Task: estimate the r²SCAN+D3(BJ) result for In2S4Te (C2/m, No. 12).
Answer: conventional cell volume (14 atoms) 364.0 Å³

Q: What does r²SCAN give for F2O3SeZr (Pnma, No. 62)?
A: The cell volume is 484.7 Å³ and the number of atoms in the cell is 28.

Q: What does r²SCAN give for Fe47Ge16Zn (I4/mmm, No. 139)?
A: The conventional cell volume is 1581 Å³ and the number of atoms in the cell is 128.

Task: estimate the SCAN+rVV10 result for BeCd2O3 (Imm2).
Answer: unit cell volume (12 atoms) 147.4 Å³

Task: estimate the PET-MAD-S 1.6 (machine-learned potential) result for CsRbZrF6 (P3m1).
Answer: volume of the conventional unit cell (Z = 1) 166.2 Å³ and volume per atom 18.47 Å³

Task: estimate the GGA-PBEsol result for Cr3N6NbZr2 (P3m1, No. 156).
Answer: volume of the conventional unit cell 119.0 Å³ and number of atoms in the cell 12

Q: What does GGA-PBEsol give for ordered Mg0.5Zn0.5Te (R-3m, No. 166)?
A: The volume of the unit cell (hexagonal axes, 12 atoms) is 292.0 Å³ and the volume per atom is 24.33 Å³.

Q: What does r²SCAN give for perovskite BaZrS3 (Pnma)?
A: The unit-cell volume is 503.2 Å³ and the number of atoms in the cell is 20.

Q: What does GGA-PBEsol give for Co4FeMnNi4 (Pmm2, No. 25) (remark: doubtful)?
A: The volume of the unit cell is 104.3 Å³ and the number of atoms in the cell is 10.

Task: estimate the HSE06+D3 result for Al2Be2CsSbTe4 (C222, No. 21).
Answer: unit cell volume 1262 Å³ and number of atoms in the cell 40

Q: What does r²SCAN give for Mg3SrTl (I4mm, No. 107)?
A: The unit cell volume (Z = 2) is 288.6 Å³.

Q: What does r²SCAN give for CaIn2Sc (P4/mmm, No. 123)?
A: The cell volume (4 atoms) is 100.3 Å³.

Q: What does r²SCAN give for La2PTe (P4/mmm, No. 123)?
A: The unit cell volume (4 atoms) is 124.2 Å³.

Q: What does GGA-PBE give for MnNa5O2S (P4/mmm, No. 123)?
A: The volume of the unit cell is 177.0 Å³ and the number of formula units Z is 1.

Q: What does GGA-PBE give for CGaNb2 MAX phase?
A: The unit cell volume (8 atoms) is 116.3 Å³.

Task: estimate the r²SCAN result for K5Na3O4 (Imm2).
Answer: cell volume V 515.0 Å³ and number of formula units Z 2

Task: estimate the r²SCAN result for InO3Sc (R-3, No. 148).
Answer: unit cell volume (hexagonal axes, Z = 6) 366.3 Å³ and volume per atom 12.21 Å³

Q: What does r²SCAN+rVV10 give for B3C2N5 (P3m1)?
A: The cell volume V is 62.10 Å³ and the number of formula units Z is 1.

Task: estimate the PET-OMAD-S (machine-learned potential) result for Ga2Pd3SnSr3 (Amm2, No. 38).
Answer: unit-cell volume 399.0 Å³ and number of formula units Z 2

Q: What does GGA-PBE give for Fe3Ni2 (P4/mmm)?
A: The conventional cell volume (Z = 2) is 114.1 Å³.

Q: What does MACE-MPA-0 (machine-learned potential) give for BiO2 (I4_1/amd, No. 141)?
A: The cell volume is 215.9 Å³ and the number of atoms in the cell is 12.

Q: What does HSE give for C4Si2TiW (P3m1, No. 156)?
A: The unit cell volume is 92.56 Å³ and the number of atoms in the cell is 8.

Q: What does r²SCAN give for Cd4SSe2Te (P-4m2, No. 115)?
A: The cell volume V is 235.7 Å³ and the number of formula units Z is 1.

Q: What does MACE-MPA-0 (machine-learned potential) give for AlCoNb2 (F-43m, No. 216)?
A: The cell volume V is 246.5 Å³, the number of atoms in the cell is 16 and the volume per atom is 15.41 Å³.